First-principles data

r2SCAN run on Y5RhAu4 in P4/mmm finished: volume of the unit cell (10 atoms) = 224.3 Å³, volume per atom = 22.43 Å³
PBEsol run on rhombohedral InAlN2 in #166 finished: conventional cell volume (hexagonal axes) = 125.2 Å³, number of formula units Z = 3
PBEsol run on MoO3 in P6/mmm finished: cell volume V (Z = 1) = 42.15 Å³, volume per atom = 10.54 Å³
PET-OMAD-S (machine-learned potential) run on tetragonal HfZrN2 in #123 finished: cell volume V (4 atoms) = 46.26 Å³
HSE06 run on orthorhombic W3MoC4 in #38 finished: unit cell volume (16 atoms) = 163.9 Å³
r2SCAN+rVV10 run on alpha-GeSe finished: unit cell volume (Z = 4) = 190.0 Å³
LDA run on AlPO4 in I-4 finished: volume of the unit cell (Z = 2) = 180.6 Å³
PBEsol run on tetragonal Ta2Ru3Al in #123 finished: unit cell volume = 88.41 Å³, number of atoms in the cell = 6
AM05 run on tetragonal Pb2ZrTiO6 in #123 finished: volume of the conventional unit cell = 133.2 Å³, number of atoms in the cell = 10
HSE06 run on tetragonal K2CdGeTe4 in #121 finished: conventional cell volume (Z = 2) = 550.7 Å³
r2SCAN run on triclinic Mg4In5Ga in #2 finished: unit cell volume = 225.5 Å³, number of formula units Z = 1
PBEsol run on trigonal MnNi4Co5 in #156 finished: unit cell volume = 103.3 Å³, number of atoms in the cell = 10